Computed values

Calculations on Te-Si-Se glass (17 at.% Si and 13 at.% Se, balance Te) with r2SCAN+rVV10 (remark: a learned potential made the glass) yield a harmonic cV at 500 K of 0.234 J g⁻¹ K⁻¹ and a harmonic cV at 600 K of 0.235 J g⁻¹ K⁻¹.